rSCAN predicts that TiCo2Ta (P4/mmm) has a total spin moment of 0.03 μB/formula unit.
DFT (r2SCAN) predicts that Sr3(CN2)2Te (P-3m1) has a total spin moment of 0.00 μB/formula unit.
DFT (r2SCAN) predicts that malayaite (CaO5SiSn) has a total spin moment of 0.00 μB/formula unit.
DFT (r2SCAN) gives AlAu2GaInSn (P-4m2) a total spin moment of 0.00 μB/formula unit.
DFT (r2SCAN) gives In2SnTm (P4/mmm) (remark: 4f moments left out) a total spin moment of 0.00 μB/formula unit.
DFT-PBEsol predicts that Co2Cu7Fe3 (P-4m2) (remark: another spin order may be lower) has a total spin moment of 11.36 μB/formula unit.
DFT-PBEsol gives MnVO3 (R3c) (remark: doubtful: two programs disagree under PBEsol; other calculations of this phase find no net moment) a total spin moment of 6.0 μB/formula unit.
r2SCAN+rVV10 predicts that Al2Mg2S5 (P-3m1) has a total spin moment of 0.00 μB/formula unit.